Calculated properties

C54 TiGe2, -0.5% (001) biaxial strain by r²SCAN → longest Ge–neighbour distance in the first coordination sphere 2.896 Å, strain component in the direction normal to (001) 0.230 %
RaSrZrSnO6 in F-43m, #216 by r²SCAN → effective mass of electrons 0.47 m_e
Ni3Zn in Cmmm, #65 by r²SCAN → E_f -0.1 eV atom⁻¹
Pd13Zn3 in Amm2, #38 by r²SCAN → ω_p 4.26 eV, rms Fermi velocity ⟨v_F²⟩^(1/2) 3.31 ×10⁵ m/s, product of resistivity and mean free path 10.6 ×10⁻¹⁶ Ω m², min. plasma freq. 4.16 eV, maximum Drude plasma frequency 4.45 eV, figure of merit ρλ along the optimal transport axis 9.56 ×10⁻¹⁶ Ω m²